First-principles data

SnInLa₂ in Amm2, #38
functional: r2SCAN
energy above the convex hull: 9 meV/atom
cohesive energy (E_coh): 4.20 eV per atom
electronic DOS g(EF): 0.52 per eV per atom
γ_bare: 4.92 mJ/(mol K²)
D_calc: 6.49 g cm⁻³
E_form (SOC): -0.823 eV per atom

Hf₂Te in C2/m, #12
functional: r2SCAN, harmonic, at constant volume
CV(298 K) from r2SCAN harmonic phonons: 72.6 J/(mol K)

Al₅Ag₅Ca₂ in Pmmm, #47
functional: r2SCAN
energy above the convex hull: 1 meV/atom
cohesive energy (E_coh): 3.33 eV per atom
electronic DOS g(EF): 0.33 per eV per atom
γ_bare: 9.4 mJ/(mol K²)
D_calc: 5.39 g cm⁻³

MgBaSi in Pnma, #62
functional: r2SCAN
lowest Γ-point phonon frequency excluding acoustic modes (imaginary reported as negative): 60.59 cm-1
mean linear thermal expansivity at 300 K: 20.88 ppm/K
average Grüneisen parameter at 300 K: 1.335
Cp at 300 K: 72.39 J/(mol K)
S at 298.15 K: 105.63 J/(mol K)

Bi₃Au₂Ca₃ in Cmcm, #63
functional: r2SCAN+rVV10
energy above the convex hull: 96 meV/atom
cohesive energy (E_coh): 3.47 eV per atom
electronic DOS g(EF): 0.33 per eV per atom
γ_bare: 6.16 mJ/(mol K²)
D_calc: 8.63 g cm⁻³
E_form (SOC): -0.722 eV per atom

2H-niobium ditelluride (NbTe2) in P6₃/mmc, #194
functional: PBEsol+DMFT
electronic specific heat coefficient Cel/T: 7.686 mJ/(mol K²)
experimental value: NbTe2 (C2/m): Sommerfeld coefficient 3 mJ/(mol K²)

B₂PBi in R3m, #160
functional: PET-OMAD-S (machine-learned potential)
lowest Γ-point phonon frequency excluding acoustic modes (imaginary reported as negative): 114.0 cm-1
mean linear thermal expansivity at 300 K: 4.839 ppm/K
CTE perpendicular to c at 300 K: 5.443 ppm/K
αc at 300 K: 3.632 ppm/K
average Grüneisen parameter at 300 K: 0.867
Cp at 300 K: 73.08 J/(mol K)

AlRhMo₂ in P4/mmm, #123
functional: PBEsol+DMFT
electronic specific heat coefficient Cel/T: 6.480 mJ/(mol K²)

ZrSr₃Se₅ in C2/m, #12
functional: PET-MAD, harmonic, at constant volume, on a structure that the potential relaxed and DFT didn't
harmonic heat capacity at 298 K by a learned potential: 216.9 J/(mol K)

Ga₃ZnBa₆ in P2₁/m, #11
functional: r2SCAN
energy above the convex hull: 93 meV/atom
cohesive energy (E_coh): 2.47 eV per atom
electronic DOS g(EF): 0.66 per eV per atom
γ_bare: 15.5 mJ/(mol K²)
D_calc: 4.95 g cm⁻³

Ni₂Y₃ in R-3, #148
functional: r2SCAN
energy above the convex hull: 29 meV/atom
cohesive energy (E_coh): 4.61 eV per atom
electronic DOS g(EF): 1.07 per eV per atom
γ_bare: 12.65 mJ/(mol K²)
D_calc: 5.66 g cm⁻³
experimental value: Ni2Y3 (P41212): density 5.52 g/cm³ (X-ray density, X-ray diffraction)

AlTa₂C MAX phase
functional: r2SCAN
Cp at 300 K: 82.8 J/(mol K)
specific heat capacity at 300 K: 0.206 J g⁻¹ K⁻¹
Cel: 0.8 J/(mol K)
experimental value: heat capacity 94 J/(mol K) (ceramic, 298 K)

Fe3Rh12Ir in P4/mmm
functional: r2SCAN
energy above the convex hull: 22 meV/atom
cohesive energy (E_coh): 5.48 eV per atom
electronic DOS g(EF): 0.88 per eV per atom
γ_bare: 33.3 mJ/(mol K²)
D_calc: 12.19 g cm⁻³
E_form (SOC): -0.082 eV per atom

glassy Si₂₄.₈Ba₁₂.₈O₆₂.₄
functional: r2SCAN+rVV10
remark: a learned potential made the glass
vibrational entropy S_vib at 300 K: 2.31 k_B per atom
zero-point vibrational energy (ZPVE): 87.4 meV/atom

Ti2TaAl5 in Pmmm
functional: r2SCAN
lowest Γ-point phonon frequency excluding acoustic modes (imaginary reported as negative): 145.9 cm-1
mean linear thermal expansivity at 300 K: 8.762 ppm/K
average Grüneisen parameter at 300 K: 1.463
Cp at 300 K: 179.92 J/(mol K)
S at 298.15 K: 190.32 J/(mol K)

Y₂SbTe in R3m, #160
functional: r2SCAN+rVV10
energy above the convex hull: 64 meV/atom
cohesive energy (E_coh): 4.96 eV per atom
electronic DOS g(EF): 0.66 per eV per atom
γ_bare: 6.24 mJ/(mol K²)
D_calc: 5.98 g cm⁻³
E_form (SOC): -1.460 eV per atom

Ga₂RuNiY in I-4m2, #119
functional: r2SCAN
energy above the convex hull: 23 meV/atom
cohesive energy (E_coh): 4.70 eV per atom
electronic DOS g(EF): 0.52 per eV per atom
γ_bare: 6.15 mJ/(mol K²)
D_calc: 7.60 g cm⁻³

ordered YPd₂Ga₁.₅Al₀.₅ in P-4m2, #115
functional: r2SCAN
energy above the convex hull: 39 meV/atom
cohesive energy (E_coh): 4.53 eV per atom
electronic DOS g(EF): 0.59 per eV per atom
γ_bare: 6.95 mJ/(mol K²)
D_calc: 7.65 g cm⁻³

SrHBr in P4/nmm
functional: r2SCAN
S_vib(50 K): 13.5 J/(mol K)
S_vib(100 K): 37.5 J/(mol K)
S_vib(200 K): 69.0 J/(mol K)
S_vib(298 K): 90.0 J/(mol K)
S_vib(600 K): 133.5 J/(mol K)
S_vib(1000 K): 169.2 J/(mol K)

GaAuCu₂Se₄ in I-42m, #121, (100) plane strained biaxially by +2%, remaining dimensions unchanged
functional: PBEsol+DMFT
electronic specific heat coefficient Cel/T: 16.360 mJ/(mol K²)

glassy Si₂₇B₇.₆O₆₅.₄
functional: r2SCAN+rVV10
remark: a learned potential made the glass
vibrational entropy S_vib at 300 K: 1.67 k_B per atom
zero-point vibrational energy (ZPVE): 110 meV/atom

cesium octafluororhenate(VII) (CsReF8) in P4/nmm, #129
functional: r2SCAN
S_vib(50 K): 76 J/(mol K)
S_vib(100 K): 136 J/(mol K)
S_vib(200 K): 226 J/(mol K)
S_vib(298 K): 298 J/(mol K)
S_vib(600 K): 450 J/(mol K)
S_vib(1000 K): 573 J/(mol K)

TaMo3 in P4/mmm
functional: r2SCAN
S at 298.15 K: 117.60 J/(mol K)

lithium metasilicate (Li2SiO3) in Cmc2₁, #36
functional: r2SCAN, harmonic
ratio of upper to lower edge energy of the lowest-energy phonon gap with the r2SCAN meta-GGA (taken as 1 if gapless): 1.11
r2SCAN ZPE: 90.8 meV/atom
vibrational entropy S_vib at 298 K (r2SCAN): 78.0 J/(mol K)
experimental value: standard entropy 19.2 cal/(mol K) (single crystal, 298 K)

Mo₆TaHf in Amm2, #38
functional: r2SCAN
energy above the convex hull: 63 meV/atom
cohesive energy (E_coh): 6.08 eV per atom
electronic DOS g(EF): 0.53 per eV per atom
γ_bare: 9.92 mJ/(mol K²)
D_calc: 11.84 g cm⁻³
E_form (SOC): -0.076 eV per atom

FeCeKSe₃ in Cmcm, #63
functional: r2SCAN+rVV10
energy above the convex hull: 55 meV/atom
cohesive energy (E_coh): 4.48 eV per atom
electronic DOS g(EF): 0.20 per eV per atom
γ_bare: 2.82 mJ/(mol K²)
D_calc: 4.67 g cm⁻³

Mn3InAl5 in P4/nmm, element: In
functional: PET-OMat, harmonic, on a structure that the potential relaxed and DFT didn't
MLIP ratio of the top to the bottom of the first phonon gap (1 if gapless): 1
zero-point energy from a machine-learned potential: 41.7 meV/atom
MLIP vibrational entropy S_vib at 298 K: 246.6 J/(mol K)
average vibrational frequency of In from a machine-learning potential: 71 cm-1
mean force constant of In from a machine-learned potential: 42 N/m

Ti₄ON in I4₁md, #109
functional: r2SCAN, harmonic, at constant volume
CV(298 K) from r2SCAN harmonic phonons: 118.2 J/(mol K)

SnCuIr₂ in Fm-3m, #225
functional: r2SCAN
energy above the convex hull: 97 meV/atom
cohesive energy (E_coh): 5.38 eV per atom
electronic DOS g(EF): 0.31 per eV per atom
γ_bare: 2.96 mJ/(mol K²)
D_calc: 15.84 g cm⁻³
E_form (SOC): -0.003 eV per atom

InAuPdNi in Pmmm, #47
functional: r2SCAN
energy above the convex hull: 51 meV/atom
cohesive energy (E_coh): 3.90 eV per atom
electronic DOS g(EF): 0.21 per eV per atom
γ_bare: 1.96 mJ/(mol K²)
D_calc: 12.73 g cm⁻³
E_form (SOC): -0.268 eV per atom

InMgLa₂N in P4/mmm, #123
functional: r2SCAN
energy above the convex hull: 66 meV/atom
cohesive energy (E_coh): 4.22 eV per atom
electronic DOS g(EF): 0.25 per eV per atom
γ_bare: 3.00 mJ/(mol K²)
D_calc: 5.95 g cm⁻³

CoAgCu in C2/m, (001) surface, 13.5 Å film
functional: PBEsol+DMFT
electronic specific heat coefficient Cel/T: 51.78 mJ/(mol K²)